Calculated properties

At the r²SCAN level, cubic Zn3N2 shows a G-modulus of 66 GPa and an E of 172 GPa.
At the r²SCAN+rVV10 level, rhombohedral Pd3Se4 (R-3m) shows a G-modulus of 26 GPa and an E of 70 GPa.
At the r²SCAN level, CaCoGe3 (I4mm) shows a G-modulus of 40.8 GPa, an E of 107 GPa, a Poisson's ratio σ of 0.31, a density of 5.91 g/cm^3, a bulk modulus B of 91.8 GPa and an A_U of 0.05.
According to r²SCAN+U, monoclinic NaSrCrF6 (P21/c) has a G-modulus of 25.0 GPa, an E of 64.9 GPa, a Poisson's ratio σ of 0.29, a density of 3.72 g/cm^3, a bulk modulus B of 50.0 GPa and an A_U of 0.65.
According to r²SCAN, Li5Ca3GeN5 (P1) has a G-modulus of 36 GPa and an E of 93 GPa.
At the r²SCAN level, monoclinic Zn3SeS2 (Cc) shows a G-modulus of 33.8 GPa, an E of 87.8 GPa, a Poisson's ratio σ of 0.30, a density of 4.56 g/cm^3, a bulk modulus B of 73.6 GPa and an A_U of 0.85.
At the r²SCAN level, rhombohedral B22P3S4 (R-3m) shows a G-modulus of 57 GPa and an E of 134 GPa.
According to r²SCAN, tetragonal MgTaZn2 (P4/mmm) has a G-modulus of 62.1 GPa, an E of 155 GPa, a Poisson's ratio σ of 0.25, a density of 8.65 g/cm^3, a bulk modulus B of 101 GPa and an A_U of 1.8.
At the r²SCAN level, cubic Fe3Ge (Pm-3n) shows a G-modulus of 69.6 GPa, an E of 183 GPa, a Poisson's ratio σ of 0.31, a density of 8.04 g/cm^3, a bulk modulus B of 163 GPa and an A_U of 2.4.
According to r²SCAN, ScRh6Al5 (Cmmm) has a G-modulus of 103 GPa, an E of 265 GPa, a Poisson's ratio σ of 0.28, a density of 8.04 g/cm^3, a bulk modulus B of 202 GPa and an A_U of 0.03.
According to r²SCAN, SrAu4Cd2 (I4/mmm) has a G-modulus of 24.3 GPa, an E of 66.8 GPa, a Poisson's ratio σ of 0.37, a density of 12.4 g/cm^3, a bulk modulus B of 87.2 GPa and an A_U of 0.56.
According to r²SCAN+rVV10, α-PdBi2 (C2/m) has a G-modulus of 22 GPa and an E of 59 GPa.
According to r²SCAN, tetragonal LaGa6Al (P4/mmm) has a G-modulus of 21.9 GPa, an E of 59.5 GPa, a Poisson's ratio σ of 0.36, a density of 6.07 g/cm^3, a bulk modulus B of 70.9 GPa and an A_U of 12.
According to r²SCAN, rhombohedral V2Ru3As2 (R3m) has a G-modulus of 73.9 GPa, an E of 198 GPa, a Poisson's ratio σ of 0.34, a density of 9.03 g/cm^3, a bulk modulus B of 205 GPa and an A_U of 0.23.
According to r²SCAN+rVV10, triclinic K3Y3AgMg3CdAlSe5S7 (P1) has a G-modulus of 22 GPa and an E of 57 GPa.
At the r²SCAN level, tetragonal Nb7Mo (P4/mmm) shows a G-modulus of 30.7 GPa, an E of 87.2 GPa, a Poisson's ratio σ of 0.42, a density of 8.78 g/cm^3, a bulk modulus B of 186 GPa and an A_U of 2.6.
According to r²SCAN, trigonal Ti6Sn2N (P-3m1) has a G-modulus of 43.3 GPa, an E of 117 GPa, a Poisson's ratio σ of 0.35, a density of 6.15 g/cm^3, a bulk modulus B of 131 GPa and an A_U of 3.3.
According to r²SCAN, monoclinic Re4Os2Ir (P21/m) has a G-modulus of 240 GPa and an E of 602 GPa.
According to r²SCAN, Y3Al2Ge4 (C2/m) has a G-modulus of 50.6 GPa, an E of 125 GPa, a Poisson's ratio σ of 0.24, a density of 5.22 g/cm^3, a bulk modulus B of 78.3 GPa and an A_U of 0.46.
According to r²SCAN, tetragonal Ca5Sn3F (I4/mcm) has a G-modulus of 27.5 GPa, an E of 67.6 GPa, a Poisson's ratio σ of 0.23, a density of 3.83 g/cm^3, a bulk modulus B of 41.6 GPa and an A_U of 0.22.
According to r²SCAN, B-type AlP3O9 (P21/c) has a G-modulus of 48.1 GPa, an E of 115 GPa, a Poisson's ratio σ of 0.19, a density of 2.39 g/cm^3, a bulk modulus B of 61.3 GPa and an A_U of 0.27. In experiments on AlP3O9 (tetragonal), the density is 2.78 g/cm³.
According to r²SCAN, monoclinic Y8RuCu2 (C2/m) has a G-modulus of 23.6 GPa, an E of 62.2 GPa, a Poisson's ratio σ of 0.32, a density of 5.50 g/cm^3, a bulk modulus B of 57.1 GPa and an A_U of 0.75.
At the r²SCAN level, hexagonal NbMnSi (P-62m) shows a G-modulus of 109 GPa, an E of 266 GPa, a Poisson's ratio σ of 0.22, a density of 6.78 g/cm^3, a bulk modulus B of 157 GPa and an A_U of 0.71.
At the r²SCAN level, orthorhombic La3In7 (Cmmm) shows a G-modulus of 25.6 GPa, an E of 65.2 GPa, a Poisson's ratio σ of 0.27, a density of 7.31 g/cm^3, a bulk modulus B of 47.6 GPa and an A_U of 0.28.